First-principles data

Ba2GeO4 in P21/m; r²SCAN; gravimetric heat capacity at constant volume (298 K) 0.347 J g⁻¹ K⁻¹
monoclinic vanadium(III) oxyfluoride (VOF) in P2/m, no. 10; derived from the RPA on the spins' coupling (on r²SCAN+U's orbitals); E_FM − E_AFM for the lowest antiparallel configuration (RPA) 64 meV per magnetic atom
orthorhombic copper selenophosphate (Cu3PSe4) in Pmn2_1, no. 31, (100)-oriented surface, Cu2Se2-terminated, with CuPSe2 beneath, from the bulk band edges; r²SCAN; surface EA 5.20 eV
C8H10N16O5 in C2/c; r²SCAN+rVV10; electron density-of-states effective mass 7.1 m_0; effective density of states at the conduction band edge at 300 K 4.7e+20 per cm³; energy distance from the lowest conduction band to the next 0.00 eV; effective mass of a hole (m*_h) 12 m_0; m*_DOS,h 12 m_0; N_v at 300 K 1.1e+21 per cm³